Simulation summary

r2SCAN predicts that monoclinic Y2CdSe4 (P2/c) has a unit-cell volume of 405.0 Å³ and a number of formula units Z of 2. r2SCAN gives La2Y2In2O (I4/mmm) a unit cell volume (Z = 2) of 384.8 Å³. r²SCAN+rVV10 gives orthorhombic NbW (Cmmm) a unit cell volume (Z = 2) of 66.48 Å³. revM06 gives Cs3TaS2Po2 (Fmm2) a conventional cell volume (Z = 4) of 1427 Å³.